Computed values

Task: estimate the r2SCAN+rVV10 result for the (110) facet of Ga1 O6 Ta1 Ti1 (space group P42nm).
Answer: surface semilocal EA 5.42 eV and surface ionisation potential from a semi-local functional 7.74 eV